Simulation summary

[r2SCAN] LaZnHfAs3 in P21/m: cell volume = 275.6 Å³, number of formula units Z = 2